DFT results

r2SCAN+rVV10 with HSE06 band edges gives GaN(110) (F-43m)/GaAs(110) (F-43m) (remark: this method missed its lab check) a valence offset (film less substrate) of -1.76 eV and a conduction offset (film less substrate) of -0.06 eV. In experiments on the interface of GaAs with GaN (cubic), the conduction band offset is 0.9 eV (GaN's edge is the higher, film, approximate, from thermionic fit to SIS diode data, temperature-dependent I-V). In experiments on the interface of GaN with GaAs (cubic), the valence band offset is 1.84 eV (in size).
r2SCAN+rVV10 predicts that K2Pb2TeS2 (C2/m) has an energy above hull of 134 meV/atom, a cohesive energy of 3.18 eV/atom, a density of 4.63 g/cm³ and a formation energy with spin-orbit coupling of -0.748 eV/atom.